According to r2SCAN, CaAl2As2 (R-3m) has a minimum optical phonon frequency ω_min at the Γ point (imaginary modes negative) of 92.89 1/cm, an αV/3 (300 K) of 9.102 10⁻⁶/K, an in-plane (⊥ c) coefficient of linear thermal expansion at 300 K of 8.713 10⁻⁶/K, a linear thermal expansion coefficient parallel to the c axis at 300 K of 9.882 10⁻⁶/K, an overall Grueneisen parameter (T = 300 K) of 1.082 and a CP(T = 300 K) of 114.65 J/(mol K). According to r2SCAN, Ba6Mg23In (Fm-3m) has an energy above hull (E_hull) of 46 meV/atom, a cohesion energy of 1.87 eV/atom, a DOS(EF) of 0.57 per eV per atom, a γ_bare of 40.2 mJ/(mol K²) and a density ρ of 2.74 g cm⁻³. According to r2SCAN, harmonic, at constant volume, BaAgIn4 (Cmcm) (element: In) has a harmonic heat capacity CV at 298 K (r2SCAN) of 147.6 J/(mol K). According to PBEsol+DMFT, IrCoNi2Al4 (Cm) has a Sommerfeld coefficient of 14.496 mJ/(mol K²).